crystal & symmetry & system & measured & method & result \\
\hline
cubic C (carbon) & Fd-3m, #227 & under an applied pressure of 8 GPa & C (diamond, Fd-3m) at ambient pressure: shear modulus 535.7 GPa, Young's modulus 1200 GPa (natural diamond), C11 1076 GPa (single crystal, 298 K, adiabatic), C12 125.2 GPa, C44 577 GPa (293 K) & DFT (PBEsol) & G$_{H}$ 542.1 GPa; E$_{VRH}$ 1181 GPa; C$_{11}$ 1109 GPa; C$_{12}$ 165.0 GPa; C$_{44}$ 594.5 GPa \\
cubic ZnO (zinc oxide) & Fm-3m, #225 & keeping the NiO lattice & unstrained ZnO (P63mc): Young's modulus 120 GPa (303 K); unstrained ZnO (wurtzite, P63mc): shear modulus 44 GPa (ceramic) & optB88-vdW & G$_{H}$ 94.85 GPa; E$_{VRH}$ 256.3 GPa; C$_{11}$ 440.4 GPa; C$_{12}$ 210.8 GPa; C$_{44}$ 83.47 GPa \\
rhombohedral Ga3 Ge2 H3 Si1 Sr3 & R3, #146 & - & - & DFT (PBEsol) & G$_{H}$ 43.40 GPa; E$_{VRH}$ 102.5 GPa; frequency of the highest optical mode at Γ in the computed cell 1134 cm-1; formation energy referenced to the P3m1 phases of SrGaGeH and SrGaSiH 0.058 meV atom⁻¹; Poisson's ratio (Voigt–Reuss–Hill average) 0.180; polycrystalline longitudinal sound velocity 4.781 km s⁻¹ \\
cubic Na$_{2}$O (sodium oxide) & Fm-3m, #225 & - & - & DFT (PBE) & G$_{H}$ 30.10 GPa; E$_{VRH}$ 73.99 GPa; C$_{11}$ 102.5 GPa; C$_{12}$ 17.05 GPa; C$_{44}$ 23.74 GPa \\